Computed values

We ran r²SCAN on monoclinic Ti4Mo2Ga3C3 (C2/c) and found that its occupation n_4p per Ga atom is 2.2, its centre of gravity of the occupied Ga 4p states with respect to the Fermi energy is -3.08 eV, its occupation n_2p per C atom is 3.2 and its centre of gravity of the occupied C 2p states with respect to the Fermi energy is -4.45 eV. We ran r2SCAN+rVV10 on trigonal Mn2RhTe6 (P-31m) and found that its occupation n_5p per Te atom is 4.3 and its centre of gravity of the occupied Te 5p states with respect to the Fermi energy is -3.12 eV. When monoclinic LaPt3Ge2 (C2/m) is calculated with r²SCAN, the occupation n_5d per La atom is 2.1, the centre of gravity of the occupied La 5d states with respect to the Fermi energy is -3.16 eV, the occupation n_4f per La atom is 0.2, the centre of gravity of the occupied La 4f states with respect to the Fermi energy is -2.31 eV, the occupation n_5d per Pt atom is 9.0 and the centre of gravity of the occupied Pt 5d states with respect to the Fermi energy is -3.73 eV. We ran r²SCAN on orthorhombic BaNiZn (Pnma) and found that its occupation n_5p per Ba atom is 6.0, its centre of gravity of the occupied Ba 5p states with respect to the Fermi energy is -14.06 eV, its occupation n_3d per Ni atom is 9.1, its centre of gravity of the occupied Ni 3d states with respect to the Fermi energy is -1.47 eV, its occupation n_3d per Zn atom is 10 and its centre of gravity of the occupied Zn 3d states with respect to the Fermi energy is -7.19 eV. When Ca5MgTe6 (C2/m) is calculated with r2SCAN+rVV10, the occupation n_5s per Te atom is 1.8, the tellurium 5s band centre (filled states only, valence band top at zero) is -10.18 eV, the occupation n_5p per Te atom is 5.4 and the tellurium 5p band centre (filled states only, valence band top at zero) is -1.73 eV. When tetragonal CuAgAl2 (P4/mmm) is calculated with r²SCAN, the occupation n_3d per Cu atom is 9.7, the centre of gravity of the occupied Cu 3d states with respect to the Fermi energy is -4.26 eV, the occupation n_4d per Ag atom is 9.8, the centre of gravity of the occupied Ag 4d states with respect to the Fermi energy is -5.96 eV, the occupation n_3p per Al atom is 2.5 and the centre of gravity of the occupied Al 3p states with respect to the Fermi energy is -4.40 eV. When ZnCr3(SO4)6 (R3) is calculated with r2SCAN+U, the occupation n_2p per O atom is 4.9 and the centre of gravity of the occupied O 2p states with respect to the Fermi energy is -3.52 eV. When monoclinic I2Cl (C2) is calculated with r2SCAN+rVV10, the occupation n_5p per I atom is 4.8, the iodine 5p band centre (filled states only, valence band top at zero) is -1.79 eV, the occupation n_3p per Cl atom is 5.3 and the chlorine 3p band centre (filled states only, valence band top at zero) is -2.87 eV. We ran r²SCAN on tetragonal SrCa3Zn4 (P4/mmm) and found that its occupation n_3d per Zn atom is 10 and its centre of gravity of the occupied Zn 3d states with respect to the Fermi energy is -7.17 eV. When cubic Pd3ScS4 (Pm-3n) is calculated with r²SCAN, the occupation n_4d per Pd atom is 8.9, the centre of gravity of the occupied Pd 4d states with respect to the Fermi energy is -3.56 eV, the occupation n_3d per Sc atom is 1.5, the centre of gravity of the occupied Sc 3d states with respect to the Fermi energy is -3.76 eV, the occupation n_3p per S atom is 4.6 and the centre of gravity of the occupied S 3p states with respect to the Fermi energy is -4.70 eV. When orthorhombic C4H4CuN4O6 (Pmna) is calculated with r2SCAN+rVV10, the occupation n_3d per Cu atom is 9.3, the copper 3d band centre (filled states only, valence band top at zero) is -2.27 eV, the occupation n_2p per C atom is 2.4, the carbon 2p band centre (filled states only, valence band top at zero) is -5.42 eV, the occupation n_2p per O atom is 4.5 and the oxygen 2p band centre (filled states only, valence band top at zero) is -3.81 eV. When hexagonal Ti4GaSnC2 (P-6m2) is calculated with r²SCAN, the occupation n_5s per Sn atom is 1.4, the centre of gravity of the occupied Sn 5s states with respect to the Fermi energy is -7.88 eV, the occupation n_5p per Sn atom is 2.9, the occupation n_2p per C atom is 3.4 and the centre of gravity of the occupied C 2p states with respect to the Fermi energy is -3.63 eV. When trigonal NiFe2I6Br2 (P-3) is calculated with r2SCAN+U+rVV10, the occupation n_3d per Ni atom is 8.5, the nickel 3d band centre (filled states only, valence band top at zero) is -3.88 eV, the occupation n_3d per Fe atom is 6.0, the iron 3d band centre (filled states only, valence band top at zero) is -5.66 eV, the occupation n_5p per I atom is 5.4 and the iodine 5p band centre (filled states only, valence band top at zero) is -1.83 eV. We ran r²SCAN on orthorhombic KBi3O4Cl2 (Cmcm) and found that its occupation n_3p per K atom is 6.0, its potassium 3p band centre (filled states only, valence band top at zero) is -11.28 eV, its occupation n_6s per Bi atom is 1.7, its bismuth 6s band centre (filled states only, valence band top at zero) is -8.10 eV, its occupation n_6p per Bi atom is 1.4 and its bismuth 6p band centre (filled states only, valence band top at zero) is -3.05 eV. When tetragonal CeYS2F2 (P4mm) is calculated with r²SCAN, the occupation n_3p per S atom is 4.7, the centre of gravity of the occupied S 3p states with respect to the Fermi energy is -3.27 eV, the occupation n_2p per F atom is 5.5 and the centre of gravity of the occupied F 2p states with respect to the Fermi energy is -7.16 eV. We ran r²SCAN on rhombohedral BaCa2LaAu4 (R-3m) and found that its occupation n_5p per Ba atom is 6.0, its centre of gravity of the occupied Ba 5p states with respect to the Fermi energy is -13.92 eV, its occupation n_5d per La atom is 2.7, its centre of gravity of the occupied La 5d states with respect to the Fermi energy is -2.39 eV, its occupation n_4f per La atom is 0.2 and its centre of gravity of the occupied La 4f states with respect to the Fermi energy is -2.75 eV.